DFT results

Calculations on the (100) surface of TiSnO4 [Cmmm] with the study of adsorption in HSE06+D4 (starting from r2SCAN's structures) yield an adsorption energy ΔE_H calculated with HSE06+D4 of -1.24 eV.